First-principles data

According to DFT-PBEsol, USi2 in I41/amd (remark: in its own antiferromagnetic order) has a magnetic moment of 0.00 μB per formula unit.

At the DFT (LDA) level, tetragonal CoGaGe in P4/nmm (remark: doubtful: the smearing may have much effect on the result) shows a net moment per formula unit of 0.00 μB.

At the r2SCAN+U level, schafarzikite-type NiSb2O4 shows a net magnetic moment of 0.00 μB per formula unit.

At the DFT-r2SCAN level, Ca2ScNbO6 in P21/c shows a total magnetic moment per formula unit of 0.00 μB.

At the DFT-HSE06 level, cubic double perovskite Sr2MnWO6 in Fm-3m (remark: other calculations of this phase find no net moment) shows a total magnetic moment per formula unit of 5.0 μB.

According to DFT-r2SCAN, rhombohedral ThHf2Fe9 in R-3m has a magnetic moment per formula unit of 18.35 μB.

At the r2SCAN+U level, trigonal Rb2MoF6 in P-3m1 (remark: the magnetic order is undecided) shows a magnetic moment of 2.00 μB/formula unit.

According to DFT-r2SCAN, monoclinic AgPtCl2F4 in C2/m has a magnetic moment of 0.95 μB per formula unit.

According to HSEsol, cubic VCo in Pm-3m has a magnetic moment of 1.99 μB per formula unit.

At the DFT (LDA) level, Hf2Ni3Bi3 in Imm2 shows a magnetic moment of 0.00 μB per formula unit.

At the DFT-r2SCAN level, Zn2Co3O8 in P4332 shows a net moment of 0.00 μB/formula unit.

At the r2SCAN+rVV10 level, orthorhombic scandium disilicate in Pnma shows a magnetic moment per formula unit of 0.00 μB.

According to r2SCAN+rVV10, trigonal Cs2KSb2Cl9 in P-3m1 has a M_tot per f.u. of 0.00 Bohr magnetons.

At the DFT-r2SCAN level, Cu3B7O13Br in F-43c shows a magnetic moment of 0.00 μB/formula unit.

According to DFT-r2SCAN, GdLu3O6 in Ibca (remark: the magnetic order is undecided) has a total magnetic moment of 7.0 μB per formula unit.

At the DFT-r2SCAN level, triclinic Ca13Zn2 in P-1 shows a magnetic moment of 0.05 μB/formula unit.

According to DFT-r2SCAN, orthorhombic Zr2CrMnFe2 in Cmcm (remark: doubtful; another spin order may be lower) has a magnetic moment of 3.66 μB per formula unit.

According to r2SCAN+rVV10, orthorhombic CsAgCuVTe4 in Pna21 has a total magnetic moment per formula unit of 0.00 μB.

At the DFT-PBEsol level, monoclinic Pd5Ni in C2/m shows a total magnetic moment per formula unit of 2.67 μB.

At the DFT-r2SCAN level, orthorhombic Sr2Mg3S5 in Cmcm shows a M_tot per f.u. of 0.00 Bohr magnetons.

According to DFT-r2SCAN, TiFeRuO5 in P-1 (remark: another spin order may be lower) has a total spin moment per formula unit of 2.63 μB.

At the BEEF-vdW level, orthorhombic CrIn2Se4 in Imma shows a total magnetization of 3.37 μB per formula unit.

According to r2SCAN+rVV10, trigonal BiGeTe3 in P-31m has a magnetic moment per formula unit of 0.00 μB.

According to r2SCANh, monoclinic MgGa6Al5Nb3O24 in Cm has a magnetic moment of 0.00 μB/formula unit.